First-principles data

Crystal & Symmetry & Theory & Theoretical electronic band gap [eV] \\
\hline
Ba$_{2}$MnS$_{3}$F$_{2}$ & No. 62 & r²SCAN & 0.20 \\